First-principles data

[r2SCAN shifted to the HSE06 gap] CsRbGa3 in I4/mmm, No. 139: calculated E_onset − E_g = 0.85 eV, photon energy at which the direct absorption coefficient reaches 10 μm⁻¹ = 1.31 eV, coefficient of direct absorption for 589 nm light = 51 per μm, ideal solar conversion efficiency of a 0.5 micron thick PV cell without phonon-assisted absorption = 1.7 %
[r2SCAN+rVV10] La3As2S in Immm: width of the photon-energy range with hyperbolic dispersion = 0.00 eV, mean imaginary part of the interband dielectric function from 800 to 2500 nm = 0.40